| Formula | Symmetry | Functional | M_tot per f.u. [μ_B] |
|---|---|---|---|
| MoS₂ | P6₃/mmc | HSE06+D3 | 0.00 |